Simulation summary

Within PET-MAD-S 1.6 (machine-learned potential), indium arsenide (space group No. 123) is found to have a cell volume V (Z = 1) of 47.76 Å³.
Within r²SCAN+rVV10, beta-lead fluoride is found to have a conventional cell volume of 204.7 Å³, a number of atoms in the cell of 12 and a volume per atom of 17.06 Å³.
VTa12O33 (space group No. 5) was studied in DFT (r2SCAN), where its volume of the unit cell equals 1262 Å³, its number of formula units Z equals 2 and its volume per atom equals 13.72 Å³.
KCd(CO3)F (space group P-6c2) was studied in r²SCAN+rVV10, where its cell volume V (Z = 2) equals 198.2 Å³ and its volume per atom equals 14.16 Å³.
trigonal selenium (space group No. 152) was studied in DFT (r2SCAN), where its volume of the unit cell (3 atoms) equals 87.41 Å³.
TiCdCu2Se4 (space group No. 42) was studied in DFT-PBEsol, where its unit cell volume (32 atoms) equals 727.5 Å³.
In2ScBaO6 (space group No. 148) was studied in DFT-PBEsol, where its cell volume V (hexagonal axes, 30 atoms) equals 457.6 Å³.
Mo2ScSi2 (space group No. 127) was studied in DFT (LDA), where its cell volume (Z = 2) equals 147.7 Å³ and its volume per atom equals 14.77 Å³.
lead scandium niobate (space group No. 12) was studied in DFT-PBEsol, where its unit cell volume equals 263.7 Å³ and its number of atoms in the cell equals 20.
cadmium gallium selenide (space group No. 146) was studied in r²SCAN+rVV10, where its unit cell volume (hexagonal axes) equals 3411 Å³ and its number of atoms in the cell equals 126.
Within DFT (LDA), As3N5 (space group No. 44) is found to have a cell volume V (16 atoms) of 175.6 Å³.
Within hybrid DFT (HSE06), InPt6Pd2 (space group No. 44) is found to have a volume of the unit cell (Z = 2) of 278.0 Å³ and a volume per atom of 15.44 Å³.